With r2SCAN with HSE06 band edges, we obtain for a Sn-for-In substitution in strontium indium niobium oxide (Sr2InNbO6) (space group P2_1/c) (in the growth environment that most promotes this defect) a defect formation enthalpy with the Fermi energy at midgap of -0.82 eV.
With hybrid DFT (HSE06), we obtain for a Cl-for-O substitution in anhydrite (CaSO4) (space group Cmcm) (at (x, y, z) = (0.17, 0.51, 0.25), Wyckoff 8g) a charge-state transition level (+1/-1) referenced to the VBM of 3.74 eV and a charge-state transition level (+1/-1) under the CBM of 4.35 eV.
With DFT (r2SCAN), we obtain for La2AgCuO2S2 (space group P-4m2) (remark: has imaginary modes) a high-frequency relative permittivity of 6.39, a refractive index of 2.53, a birefringence of 0.127, a sub-gap reflectivity R of 0.187, an electronic polarisability of 22.0 Å³ per formula unit and a largest ωLO among the polar modes of 549 cm^-1.
With r2SCAN+rVV10, we obtain for Cs2Mg2BiSb (space group P4mm) a ΔEf of -0.70 eV per atom.
Calculations on thallium erbium bismuth sulfide (Tl3ErBi2S6) (space group C2/m) with r2SCAN+rVV10 yield a minimum Er–S interatomic distance of 2.73 angstrom, a minimum Bi–S interatomic distance of 2.82 angstrom and a minimum Tl–S interatomic distance of 3.16 angstrom.
With hybrid DFT (HSE06), we obtain for Bi3O4Cl (space group C2/c) a ΔEf of -1.19 eV per atom.
Calculations on MgHgSi2P4 (space group I-4) with rSCAN yield a computed VBM–CBM gap of 1.80 eV.
Calculations on IrRh2Pt (space group I-4m2) with HSEsol yield an electronic DOS in a window of about ±0.2 eV centered on the Fermi energy of 0.960 states/eV per atom and an average vF of 5.244 10⁵ m/s.